SnReS3Se [P3m1, No. 156] was studied in rev-vdW-DF2, where its cell volume (Z = 1) equals 127.9 Å³.
Zn2MoO5 [C2/c, No. 15] was studied in DFT (r2SCAN), where its volume of the unit cell equals 942.1 Å³ and its number of formula units Z equals 8.
Within DFT (r2SCAN), NaCa2PO [P4/mmm] is found to have a conventional cell volume (5 atoms) of 94.25 Å³.
Within DFT (r2SCAN), ThBeB3 [P4/mbm] is found to have a conventional cell volume (20 atoms) of 240.8 Å³.
Within B3LYP, Th3P4-type La3Te4 is found to have a unit cell volume of 956.2 Å³, a number of formula units Z of 4 and a volume per atom of 34.15 Å³.
Within PET-MAD-S 1.6 (machine-learned potential), CdHg3SSe3 [Pm] is found to have a unit-cell volume (8 atoms) of 229.2 Å³ and a volume per atom of 28.65 Å³.
MnCo3B2 [Fmm2] was studied in MACE-MPA-0 (machine-learned potential), where its cell volume V (24 atoms) equals 208.3 Å³.
Within PET-MAD-S 1.6+D3(BJ) (machine-learned potential), In2PAs [I-42d, No. 122] is found to have a volume of the unit cell of 426.2 Å³, a number of formula units Z of 4 and a volume per atom of 26.64 Å³.
Ga2AlP3 [P3m1] was studied in CHGNet 0.3.0 (machine-learned potential), where its unit cell volume equals 125.2 Å³ and its number of atoms in the cell equals 6.
CdGa2Te4 [P-42m] was studied in DFT (PBEsol), where its volume of the conventional unit cell equals 220.1 Å³ and its number of formula units Z equals 1.
Within DFT (r2SCAN), Zr4CN3 [P2/m, No. 10] is found to have a conventional cell volume (Z = 1) of 98.50 Å³ and a volume per atom of 12.31 Å³.
Within DFT (r2SCAN), Zr2Pd9In [P4/mmm] is found to have a cell volume (12 atoms) of 191.9 Å³ and a volume per atom of 15.99 Å³.
Cs3Sb2I9 [P-3m1] was studied in DFT (PBE), where its cell volume equals 692.0 Å³ and its number of atoms in the cell equals 14.
Cu3WAs2 [P-4m2, No. 115] was studied in r²SCAN+rVV10, where its unit cell volume equals 86.96 Å³, its number of atoms in the cell equals 6 and its volume per atom equals 14.49 Å³.
Within DFT (PBEsol), CoPt [Pm-3m] is found to have a volume of the conventional unit cell (Z = 1) of 26.12 Å³ and a volume per atom of 13.06 Å³.
Within PBE+D3(BJ), AlB5P6 [Amm2] is found to have a unit cell volume of 390.9 Å³ and a number of atoms in the cell of 24.
Within HSE06+D3, IrB [F-43m] is found to have a volume of the conventional unit cell of 99.28 Å³ and a number of formula units Z of 4.
Within DFT (r2SCAN), Cs3Mn3InAsF9 [I-42m, No. 121] is found to have a cell volume of 2396 Å³ and a number of atoms in the cell of 136.
Within DFT (r2SCAN), Y5Rh3 [P4/mmm, No. 123] is found to have a volume of the unit cell of 192.4 Å³, a number of atoms in the cell of 8 and a volume per atom of 24.05 Å³.
Ba2OI2 [Ibam, No. 72] was studied in r²SCAN+rVV10, where its cell volume (Z = 4) equals 708.8 Å³.
Y3Pt2In3 [P-62m] was studied in DFT (r2SCAN), where its cell volume V (8 atoms) equals 186.4 Å³ and its volume per atom equals 23.30 Å³.
chalcopyrite LiAlTe2 was studied in hybrid DFT (HSE06), where its cell volume equals 480.0 Å³ and its number of atoms in the cell equals 16.
Zr8Mo [I4/mmm, No. 139] was studied in DFT (PBEsol), where its unit cell volume (Z = 2) equals 380.6 Å³.
Within BEEF-vdW, RbKAuP [P21/m, No. 11] is found to have a cell volume (8 atoms) of 253.1 Å³.